First-principles data

crystal & symmetry & method & remark & result \\
\hline
Ni$_{5}$O$_{8}$ (nickel oxide) & C2/m & r2SCAN+U & - & highest phonon frequency ω$_{max}$ 707 cm^-1; maximum longitudinal phonon frequency at the Gamma point 703 cm^-1; mean vibrational frequency 433 cm^-1; θ$_{D}$ (from mean phonon frequency) 830 K; largest phonon band gap 0 cm^-1; vibrational zero-point energy 80.5 meV/atom \\
SrAg(SeO$_{3}$)$_{2}$ & C2/c & r2SCAN meta-GGA & - & highest phonon frequency ω$_{max}$ 857 cm^-1; mean vibrational frequency 322 cm^-1; θ$_{D}$ (from mean phonon frequency) 617 K; largest phonon band gap 109 cm^-1; vibrational zero-point energy 59.8 meV/atom; constant-volume specific heat (Cv, 298 K) 0.438 J/g·K \\
Na2ZnSiO4 & Pna21 & r2SCAN meta-GGA & - & highest phonon frequency ω$_{max}$ 997 cm^-1; maximum longitudinal phonon frequency at the Gamma point 997 cm^-1; mean vibrational frequency 383 cm^-1; θ$_{D}$ (from mean phonon frequency) 735 K; largest phonon band gap 260 cm^-1; vibrational zero-point energy 71.3 meV/atom \\
CaInF$_{3}$ (calcium indium fluoride) & R3m & r2SCAN meta-GGA & - & highest phonon frequency ω$_{max}$ 437 cm^-1; maximum longitudinal phonon frequency at the Gamma point 437 cm^-1; mean vibrational frequency 195 cm^-1; θ$_{D}$ (from mean phonon frequency) 374 K; largest phonon band gap 23 cm^-1; vibrational zero-point energy 36.2 meV/atom \\
LaPdGe$_{2}$ (lanthanum palladium germanide) & Cmcm & r2SCAN meta-GGA & - & highest phonon frequency ω$_{max}$ 232 cm^-1; mean vibrational frequency 132 cm^-1; θ$_{D}$ (from mean phonon frequency) 253 K; largest phonon band gap 0 cm^-1; vibrational zero-point energy 24.5 meV/atom; constant-volume specific heat (Cv, 298 K) 0.246 J/g·K \\
RbTbCdTe3 & Cmcm & r2SCAN+rVV10 & - & highest phonon frequency ω$_{max}$ 173 cm^-1; maximum longitudinal phonon frequency at the Gamma point 173 cm^-1; mean vibrational frequency 91 cm^-1; θ$_{D}$ (from mean phonon frequency) 174 K; largest phonon band gap 0 cm^-1; vibrational zero-point energy 16.9 meV/atom \\
CuZn2GaS4 & I-42m & r2SCAN meta-GGA & - & highest phonon frequency ω$_{max}$ 379 cm^-1; maximum longitudinal phonon frequency at the Gamma point 379 cm^-1; mean vibrational frequency 216 cm^-1; θ$_{D}$ (from mean phonon frequency) 415 K; largest phonon band gap 61 cm^-1; vibrational zero-point energy 40.2 meV/atom \\
CrV$_{2}$S$_{6}$ (chromium vanadium sulfide) & P2/c & r2SCAN+rVV10 & may be too low, without LO-TO splitting & highest phonon frequency ω$_{max}$ 450 cm^-1 \\
scheelite-type BaWO$_{4}$ & - & r2SCAN meta-GGA & - & highest phonon frequency ω$_{max}$ 941 cm^-1; mean vibrational frequency 341 cm^-1; θ$_{D}$ (from mean phonon frequency) 653 K; largest phonon band gap 410 cm^-1; vibrational zero-point energy 63.3 meV/atom; constant-volume specific heat (Cv, 298 K) 0.300 J/g·K \\
Sr$_{3}$PtO$_{6}$ (strontium platinum oxide) & R$\bar{3}$ & r2SCAN meta-GGA & may be too low, without LO-TO splitting & highest phonon frequency ω$_{max}$ 649 cm^-1 \\
Na$_{6}$O(SO$_{4}$)$_{2}$ & Fm$\bar{3}$m & r2SCAN meta-GGA & - & highest phonon frequency ω$_{max}$ 1202 cm^-1; maximum longitudinal phonon frequency at the Gamma point 1191 cm^-1; mean vibrational frequency 404 cm^-1; θ$_{D}$ (from mean phonon frequency) 776 K; largest phonon band gap 355 cm^-1; vibrational zero-point energy 75.2 meV/atom \\
AlTa$_{3}$(PO$_{4}$)$_{6}$ & R3 & r2SCAN meta-GGA & - & highest phonon frequency ω$_{max}$ 1335 cm^-1; maximum longitudinal phonon frequency at the Gamma point 1335 cm^-1; mean vibrational frequency 515 cm^-1; θ$_{D}$ (from mean phonon frequency) 989 K; largest phonon band gap 269 cm^-1; vibrational zero-point energy 95.9 meV/atom \\
ordered Hg$_{0.25}$Cd$_{0.75}$S & P$\bar{4}$3m & r2SCAN+rVV10 & - & highest phonon frequency ω$_{max}$ 301 cm^-1; mean vibrational frequency 169 cm^-1; θ$_{D}$ (from mean phonon frequency) 323 K; largest phonon band gap 81 cm^-1; vibrational zero-point energy 31.3 meV/atom; constant-volume specific heat (Cv, 298 K) 0.278 J/g·K \\
intermetallic ScCoAl$_{5}$ & P4/mmm & r2SCAN meta-GGA & - & highest phonon frequency ω$_{max}$ 398 cm^-1; mean vibrational frequency 260 cm^-1; θ$_{D}$ (from mean phonon frequency) 499 K; largest phonon band gap 0 cm^-1; vibrational zero-point energy 48.3 meV/atom; constant-volume specific heat (Cv, 298 K) 0.637 J/g·K \\
Ba$_{3}$AgUS$_{6}$ (barium silver uranium sulfide) & R$\bar{3}$c & r2SCAN+rVV10 & - & highest phonon frequency ω$_{max}$ 355 cm^-1; mean vibrational frequency 147 cm^-1; θ$_{D}$ (from mean phonon frequency) 282 K; largest phonon band gap 43 cm^-1; vibrational zero-point energy 27.4 meV/atom; constant-volume specific heat (Cv, 298 K) 0.273 J/g·K \\
majindeite (Mg$_{2}$Mo$_{3}$O$_{8}$) & - & r2SCAN+U & - & highest phonon frequency ω$_{max}$ 855 cm^-1; maximum longitudinal phonon frequency at the Gamma point 855 cm^-1; mean vibrational frequency 417 cm^-1; θ$_{D}$ (from mean phonon frequency) 799 K; largest phonon band gap 59 cm^-1; vibrational zero-point energy 77.5 meV/atom \\
Sc$_{4}$Ru$_{7}$Ge$_{6}$ (scandium ruthenium germanide) & Im$\bar{3}$m & r2SCAN meta-GGA & - & highest phonon frequency ω$_{max}$ 295 cm^-1; mean vibrational frequency 175 cm^-1; θ$_{D}$ (from mean phonon frequency) 335 K; largest phonon band gap 0 cm^-1; vibrational zero-point energy 32.5 meV/atom; constant-volume specific heat (Cv, 298 K) 0.301 J/g·K \\
RbGdW$_{2}$O$_{8}$ (rubidium gadolinium tungsten oxide) & C2/c & r2SCAN meta-GGA & - & highest phonon frequency ω$_{max}$ 946 cm^-1; maximum longitudinal phonon frequency at the Gamma point 940 cm^-1; mean vibrational frequency 361 cm^-1; θ$_{D}$ (from mean phonon frequency) 692 K; largest phonon band gap 60 cm^-1; vibrational zero-point energy 67.1 meV/atom \\
RuTa$_{2}$O$_{7}$F & Cmmm & r2SCAN meta-GGA & - & highest phonon frequency ω$_{max}$ 1000 cm^-1; mean vibrational frequency 378 cm^-1; θ$_{D}$ (from mean phonon frequency) 725 K; largest phonon band gap 0 cm^-1; vibrational zero-point energy 70.3 meV/atom; constant-volume specific heat (Cv, 298 K) 0.345 J/g·K \\
Li2Si2O5 & Pbcn & r2SCAN meta-GGA & - & highest phonon frequency ω$_{max}$ 1272 cm^-1; mean vibrational frequency 513 cm^-1; θ$_{D}$ (from mean phonon frequency) 984 K; largest phonon band gap 123 cm^-1; vibrational zero-point energy 95.4 meV/atom; constant-volume specific heat (Cv, 298 K) 0.943 J/g·K \\
Cu3Au-type TiZn$_{3}$ & - & r2SCAN meta-GGA & - & highest phonon frequency ω$_{max}$ 267 cm^-1; mean vibrational frequency 162 cm^-1; θ$_{D}$ (from mean phonon frequency) 311 K; largest phonon band gap 38 cm^-1; vibrational zero-point energy 30.1 meV/atom; constant-volume specific heat (Cv, 298 K) 0.386 J/g·K \\
TbMoO4Cl & C2/m & r2SCAN meta-GGA & - & highest phonon frequency ω$_{max}$ 1002 cm^-1; maximum longitudinal phonon frequency at the Gamma point 1001 cm^-1; mean vibrational frequency 332 cm^-1; θ$_{D}$ (from mean phonon frequency) 636 K; largest phonon band gap 341 cm^-1; vibrational zero-point energy 61.7 meV/atom \\
Ag$_{2}$ZnFeF$_{7}$ (silver zinc iron fluoride) & Imma & r2SCAN+U & - & highest phonon frequency ω$_{max}$ 589 cm^-1; mean vibrational frequency 227 cm^-1; θ$_{D}$ (from mean phonon frequency) 435 K; largest phonon band gap 0 cm^-1; vibrational zero-point energy 42.2 meV/atom; constant-volume specific heat (Cv, 298 K) 0.515 J/g·K \\
AlVW$_{2}$O$_{8}$ (aluminum vanadium tungsten oxide) & P2/c & r2SCAN+U & - & highest phonon frequency ω$_{max}$ 842 cm^-1; maximum longitudinal phonon frequency at the Gamma point 842 cm^-1; mean vibrational frequency 409 cm^-1; θ$_{D}$ (from mean phonon frequency) 785 K; largest phonon band gap 0 cm^-1; vibrational zero-point energy 76.1 meV/atom \\